Q: What does DFT-HSE06 give for a neutral Pd vacancy (site 5 of 5) in ScPd14Ag [P4/mmm] (32-atom cell, from the pure elements) (remark: doubtful: it includes the strain energy of another functional's geometry)?
A: The E$_{f}$ is 1.33 eV.

Task: estimate the r2SCAN+rVV10 result for a neutral Ag vacancy in AgZnGaTe3 [Cm] (Ag-rich).
Answer: E$_{f}$ 0.18 eV

Task: estimate the DFT-r2SCAN result for the $\mathrm{V_{O}}$ (q = 0) defect in double perovskite strontium yttrium niobate (4e site (0.18, 0.02, 0.27), under O-rich conditions).
Answer: E$_{f}$ 6.85 eV

Task: estimate the DFT-r2SCAN result for the $\mathrm{V_{Ni}}$ (q = 0) defect in Zr$_{4}$Ni$_{2}$H$_{9}$ [P$\bar{1}$] (Wyckoff position 2i (0.15, 0.85, 0.65), Ni-rich limit).
Answer: E$_{f}$ 1.46 eV

Task: estimate the DFT-r2SCAN result for the $\mathrm{V_{Ge}}$ (q = 0) defect in LaIrGe$_{3}$ [I4mm] (under Ge-rich growth conditions, 2a site at x = 0, y = 0, z = 0.58).
Answer: E$_{f}$ 1.88 eV

Task: estimate the PET-OMAD-S (machine-learned potential) result for the $\mathrm{Li_{i}}$ (q = 0) defect in GaB$_{4}$P$_{5}$ [R3m] (30-atom supercell, referenced to the pure elements).
Answer: E$_{f}$ 0.48 eV

Task: estimate the r2SCAN+rVV10 result for the $\mathrm{Si_{Co}}$ (q = 0) defect in HfCoSi [P4/nmm] (24-atom supercell, referenced to the pure elements).
Answer: E$_{f}$ 0.76 eV

Task: estimate the DFT-r2SCAN result for the $\mathrm{V_{Si}}$ (q = 0) defect (site 1 of 3) in Sr$_{2}$Pt$_{3}$PdSi$_{4}$ [P$\bar{4}$m2] (30-atom supercell, referenced to the pure elements).
Answer: E$_{f}$ 1.36 eV